At the r2SCAN level, ZrPdSi (Pnma) shows a unit cell volume (Z = 4) of 196.9 Å³.
At the r2SCAN level, Pb4Cd3Te2SSe4 (Cm) shows a unit cell volume of 804.4 Å³, a number of atoms in the cell of 28 and a volume per atom of 28.73 Å³.
According to PBE, TaVGeC (P6₃mc) has a unit cell volume of 105.5 Å³ and a number of atoms in the cell of 8.
According to GFN1-xTB (tight binding), zinc-blende InP (F-43m) has a unit cell volume of 213.4 Å³ and a number of formula units Z of 4.
According to PET-MAD-S 1.6 (machine-learned potential), ZrSi₅C₃Ge₃ (P3m1) has a unit cell volume (Z = 1) of 176.2 Å³ and a volume per atom of 14.68 Å³.
According to r2SCAN, SrAcAsTe (R3m) has a unit cell volume (hexagonal axes) of 427.2 Å³ and a number of atoms in the cell of 12.
According to MACE-MPA-0 (machine-learned potential), TaNbO₅ (P2/m) has a unit cell volume (14 atoms) of 245.1 Å³.
According to MACE-MPA-0 (machine-learned potential), tetragonal SrCuO₂ has a unit cell volume of 54.36 Å³ and a number of formula units Z of 1.
At the r2SCAN level, SrCaW₂O₈ (I4̄) shows a unit cell volume (24 atoms) of 332.1 Å³.
According to rVV10, InScAl₂N₄ (P4̄2m) has a unit cell volume of 103.6 Å³, a number of atoms in the cell of 8 and a volume per atom of 12.95 Å³.
At the PBEsol level, DyNbS₄ (I4̄m2) shows a unit cell volume (12 atoms) of 282.2 Å³ and a volume per atom of 23.51 Å³.
At the HSE06 level, K5H4Cl (Immm) shows a unit cell volume of 504.9 Å³ and a number of atoms in the cell of 20.
At the r2SCAN level, LaY₂MnO (P4/mmm) shows a unit cell volume (Z = 1) of 115.4 Å³.
According to HSE06+D3, CuAlCl₄ (Pbca) has a unit cell volume of 1137 Å³ and a number of formula units Z of 8.
According to r2SCAN, Cs3KAg2Sb2 (Pm) has a unit cell volume of 324.5 Å³ and a number of atoms in the cell of 8.
According to r2SCAN, Mg₇MnGa₈Al₈O₃₂ (C2) has a unit cell volume of 1086 Å³, a number of formula units Z of 2 and a volume per atom of 9.700 Å³.
At the r2SCAN level, pyrochlore Pr₂Zr₂O₇ shows a unit cell volume (88 atoms) of 1247 Å³.
At the r2SCAN level, NaHgF₆ (I4̄) shows a unit cell volume (Z = 2) of 247.8 Å³ and a volume per atom of 15.49 Å³.
According to r2SCAN, SrNi₂Sn (P6₃/mmc) has a unit cell volume of 172.5 Å³ and a number of formula units Z of 2.
At the LDA level, MgTiPdIn (F4̄3m) shows a unit cell volume of 267.6 Å³ and a number of atoms in the cell of 16.
According to r2SCAN, Ga₂Al₃P₄As (Imm2) has a unit cell volume of 417.0 Å³ and a number of formula units Z of 2.
According to HISS+SOC, La₂CuGe (Fm3̄m) has a unit cell volume of 411.9 Å³ and a number of atoms in the cell of 16.
At the PBE+D3(BJ) level, Mo2V2S7Te (P3m1) shows a unit cell volume of 211.1 Å³ and a number of atoms in the cell of 12.
At the PBE level, YSc₂In₂N₅ (C2/m) shows a unit cell volume of 254.8 Å³ and a number of formula units Z of 2.
According to HISS, Pd₅Zn (C2/m) has a unit cell volume of 176.5 Å³ and a number of formula units Z of 2.
According to PET-OMAD-S (machine-learned potential), La₄CuZn (P4/mmm) (remark: doubtful: it relaxed to a cell whose proportions differ from the given one's by over 8%) has a unit cell volume (6 atoms) of 161.1 Å³ and a volume per atom of 26.85 Å³.
At the r2SCAN level, In₂AlSb₂As (Imm2) shows a unit cell volume of 368.2 Å³, a number of formula units Z of 2 and a volume per atom of 30.68 Å³.
According to r2SCAN+rVV10, ordered Ge₀.₇₅Si₀.₂₅C (P6̄m2) has a unit cell volume (8 atoms) of 120.6 Å³.
At the LDA level, Pt₂NiAl₃ (P4/mmm) shows a unit cell volume of 79.10 Å³ and a number of atoms in the cell of 6.
According to rev-vdW-DF2, WMoO₆ (Pm) has a unit cell volume of 101.8 Å³ and a number of formula units Z of 1.
At the r2SCAN level, Ba₄Y₃F₁₇ (R3̄) shows a unit cell volume (hexagonal axes) of 2144 Å³ and a number of atoms in the cell of 144.
At the PBE level, RbRhSb (P4/nmm) shows a unit cell volume (6 atoms) of 211.1 Å³.